Calculated properties

SrNbO3F (Cmc2_1)
functional: DFT-HSE06
calculated least direct gap: 5.37 eV

CuAuI2 (Cmme)
functional: DFT-HSE06
calculated least direct gap: 2.59 eV

NaNbTeS (R3m)
functional: DFT-HSE06
calculated least direct gap: 1.45 eV

rock-salt gallium mononitride
functional: DFT-HSE06
calculated least direct gap: 4.24 eV
expt.: GaN (P63mc): band gap = 3.44 eV (direct)